DFT-PBEsol predicts that CaLa5 (P4/mmm) has a C33 of 39.76 GPa, a C44 of 20.55 GPa, a ν (Hill average) of 0.246, a polycrystalline P-wave velocity of 2.807 km/s, a transverse wave speed c_T in a polycrystalline solid of 1.629 km/s and a Debye temperature from elastic constants of 164.7 K.
HSE06+D3(BJ) gives Hf₃S₃SeTe₂ (P31m) a C33 of 53.81 GPa, a C44 of 16.94 GPa and a ν (Hill average) of 0.207.